First-principles data

r2SCAN+rVV10 gives L12 TaRh3 a conventional cell volume of 57.16 Å³ and a number of atoms in the cell of 4.

DFT-r2SCAN predicts that tetragonal Hf2CrPt9 in P4/mmm has a volume of the conventional unit cell (12 atoms) of 188.5 Å³.

SevenNet-0 (machine-learned potential) predicts that tetragonal PbNi2Sn2O7 in I4/mmm (remark: not the ground state) has a volume of the conventional unit cell (Z = 2) of 298.3 Å³.

r2SCAN+rVV10 predicts that monoclinic C11H6N2O in P2_1/c has a volume of the unit cell of 873.6 Å³, a number of formula units Z of 4 and a volume per atom of 10.92 Å³.

DFT-PBE gives TaNbN2 in P-6 a unit cell volume of 138.4 Å³ and a number of formula units Z of 3.

r2SCAN+rVV10 predicts that orthorhombic Au2SbI in Pmmn has a unit cell volume of 232.9 Å³, a number of formula units Z of 2 and a volume per atom of 29.11 Å³.

MACE-MPA-0 (machine-learned potential) predicts that hexagonal triuranium octoxide has a volume of the unit cell of 169.8 Å³ and a number of atoms in the cell of 11.

vdW-DF3-opt2 gives orthorhombic Y2AgHgGa4Al2 in C222 a conventional cell volume (20 atoms) of 386.5 Å³ and a volume per atom of 19.32 Å³.

DFT-PBEsol predicts that TiMo in Cmme has a unit cell volume (8 atoms) of 126.2 Å³ and a volume per atom of 15.77 Å³.

DFT-r2SCAN predicts that monoclinic Ag2HgSiS2Se2 in C2 has a unit cell volume (16 atoms) of 382.4 Å³.

SevenNet-l3i5 (machine-learned potential) predicts that In5N2PAs2 in Cm has a unit cell volume (20 atoms) of 451.0 Å³.

DFT-HSE06 gives trigonal In2B4As3N3 in P3m1 a unit-cell volume of 148.0 Å³ and a number of atoms in the cell of 12.

SevenNet-0 (machine-learned potential) predicts that orthorhombic K2PtTe2 in Cmc2_1 has a cell volume V of 698.5 Å³ and a number of atoms in the cell of 20.

PET-OMat-S (machine-learned potential) gives monoclinic CaLi4AsP in P2/m a unit-cell volume of 242.6 Å³ and a number of atoms in the cell of 14.

BEEF-vdW gives Co2NiAl3 in C2/m a cell volume of 147.0 Å³, a number of formula units Z of 2 and a volume per atom of 12.25 Å³.

r2SCAN+rVV10 predicts that tetragonal Ce2CdN2Se2 in P4_2/nmc has a cell volume of 287.8 Å³, a number of atoms in the cell of 14 and a volume per atom of 20.56 Å³.

HISS+SOC gives ilmenite-type calcium metaplumbate a unit cell volume (hexagonal axes) of 421.6 Å³, a number of atoms in the cell of 30 and a volume per atom of 14.05 Å³.

r2SCAN+rVV10 predicts that tetragonal MgAl2GeAs4 in I-42m has a unit-cell volume of 376.2 Å³ and a number of atoms in the cell of 16.

DFT-r2SCAN predicts that Ga2Al2B3Sb7 in I-4m2 has a unit-cell volume of 676.0 Å³ and a number of formula units Z of 2.

DFT-r2SCAN predicts that orthorhombic Cs2Cu2ZrTe4 in C222 has a unit cell volume (18 atoms) of 615.4 Å³ and a volume per atom of 34.19 Å³.

PET-OMAD-S (machine-learned potential) predicts that Sr3LaAg4 in R-3m has a conventional cell volume (hexagonal axes, 24 atoms) of 670.4 Å³.

r2SCAN+D3(BJ) predicts that monoclinic C10H8As3O6V in C2 has a unit cell volume of 722.2 Å³ and a number of formula units Z of 2.

DFT-r2SCAN gives monoclinic CsSn in C2/c a unit cell volume of 1580 Å³, a number of formula units Z of 16 and a volume per atom of 49.36 Å³.

SevenNet-l3i5 (machine-learned potential) gives Na4SiGeO6 in Cm a unit cell volume of 332.4 Å³ and a number of atoms in the cell of 24.

PET-OMat-S (machine-learned potential) gives orthorhombic La2PtAg3 in Pmm2 a unit-cell volume (6 atoms) of 148.4 Å³ and a volume per atom of 24.74 Å³.

DFT-r2SCAN gives cubic WCo2 in Fd-3m a unit cell volume of 294.6 Å³ and a number of formula units Z of 8.

DFT-r2SCAN predicts that orthorhombic Sc2ZrO5 in Cmcm has a cell volume V (Z = 4) of 432.6 Å³ and a volume per atom of 13.52 Å³.

PET-MAD-S 1.6 (machine-learned potential) predicts that orthorhombic zirconia in Pca2_1 has a unit cell volume (12 atoms) of 136.4 Å³ and a volume per atom of 11.37 Å³.

PET-MAD-S 1.6 (machine-learned potential) gives monoclinic ordered AlP0.2As0.8 in Cm a conventional cell volume of 448.5 Å³, a number of atoms in the cell of 20 and a volume per atom of 22.43 Å³.

DFT-r2SCAN gives orthorhombic Ti3NiPt2Ga2Al in Amm2 a cell volume (Z = 2) of 268.4 Å³.

EAM (force field) predicts that monoclinic Co3Ag4Cu in P2/m has a cell volume V (8 atoms) of 115.4 Å³.

DFT-r2SCAN predicts that monoclinic Cu17S8 in P2 has a volume of the conventional unit cell (Z = 1) of 360.5 Å³.